First-principles data

According to r2SCAN, Ca2YCu2 (P4/mbm, #127) has a Ca-3d N(EF) per eV per Ca atom of 0.35, an Y-4d N(EF) per eV per Y atom of 1.19 and a Cu-3d N(EF) per eV per Cu atom of 0.050.
According to r2SCAN, YIr5Si2 (Immm, #71) has an Y-4d N(EF) per eV per Y atom of 0.39, an Ir-5d N(EF) per eV per Ir atom of 0.84 and a Si-3p N(EF) per eV per Si atom of 0.21.
According to r2SCAN, CaYPt4Si4 (P4mm) has a Ca-3d N(EF) per eV per Ca atom of 0.39, an Y-4d N(EF) per eV per Y atom of 0.55, a Pt-5d N(EF) per eV per Pt atom of 0.31 and a Si-3p N(EF) per eV per Si atom of 0.36.
At the r2SCAN level, Sc2Ir3Al (P63/mmc, #194) shows a Sc-3d N(EF) per eV per Sc atom of 0.26, an Ir-5d N(EF) per eV per Ir atom of 0.41 and an Al-3p N(EF) per eV per Al atom of 0.25.
At the r2SCAN level, Y2Ru2Ga (Immm, #71) shows an Y-4d N(EF) per eV per Y atom of 0.46, a Ru-4d N(EF) per eV per Ru atom of 0.96, a Ga-4s N(EF) per eV per Ga atom of 0.034 and a Ga-4p N(EF) per eV per Ga atom of 0.30.
According to r2SCAN, Ba3MgIn (Cmcm, #63) has a Ba-5d N(EF) per eV per Ba atom of 0.62, an In-5s N(EF) per eV per In atom of 0.020 and an In-5p N(EF) per eV per In atom of 0.73.
At the r²SCAN+rVV10 level, Sr2NiZn (R3m, #160) shows a Sr-4d N(EF) per eV per Sr atom of 0.61, a Ni-3d N(EF) per eV per Ni atom of 0.41 and a Zn-3d N(EF) per eV per Zn atom of 0.009.
According to r2SCAN, CaIr2Al9 (P6/mmm) has a Ca-3d N(EF) per eV per Ca atom of 0.15, an Ir-5d N(EF) per eV per Ir atom of 0.099 and an Al-3p N(EF) per eV per Al atom of 0.12.